{"formula": "rhombohedral SrCoSe2O8", "sg": "R-3", "xc": "r2SCAN+U", "magnetisation [T]": 0.23}
{"formula": "monoclinic PuCaGe2O7", "sg": "C2", "xc": "r2SCAN+U", "magnetisation [T]": 0.29}
{"formula": "tetragonal intermetallic TiMnCo2", "sg": "P4/mmm", "xc": "DFT-r2SCAN", "magnetisation [T]": 1.16, "spin polarisation at Fermi level [%]": 61}
{"formula": "monoclinic K3Y2PaTe6 (potassium yttrium protactinium telluride)", "sg": "C2/m", "xc": "r2SCAN+rVV10", "magnetisation [T]": 0.053, "spin polarisation at Fermi level [%]": 74}